Task: estimate the DFT (r2SCAN) result for Ti2ZnO in Cmcm.
Answer: cell volume 199.6 Å³ and number of atoms in the cell 16

Q: What does DFT (PBE) give for K2AgF4 in Cmmm?
A: The cell volume is 276.4 Å³ and the number of atoms in the cell is 14.